Computed values

Formula & Space group & System & Theory & Remark & Result & experiment \\
\hline
monoclinic SrPd$_2$Bi$_2$ & P2$_1$/m & - & r²SCAN & - & theoretical band gap 0.00 eV & SrPd2Bi2 (CaBe2Ge2 type, P4/nmm): band gap 0 eV (a metal, no gap) \\
corundum (alumina) & - & F$_\text{O}$–Hf$_\text{Al}$ complex & HSE06 & some electrons of F_O–Hf_Al(-4) may be the host's own; some electrons of Hf_Al(-2) may be the host's own & binding energy (positive if they attract) (F_O(-1) + Hf_Al(-2) + e⁻ → F_O–Hf_Al(-4)) 2.85 eV & - \\
monoclinic Sr$_8$ZnIn$_2$ & C2/m & - & r²SCAN & - & elastic constant (C11) 28.8 GPa; elastic constant (C12) 12.9 GPa; elastic constant (C13) 9.5 GPa; elastic constant (C22) 38.2 GPa; elastic constant (C23) 14.5 GPa; elastic constant (C33) 30.2 GPa & - \\
tetragonal MnPt$_9$Al$_2$ & P4/mmm & - & r²SCAN & - & bulk modulus 240 GPa & - \\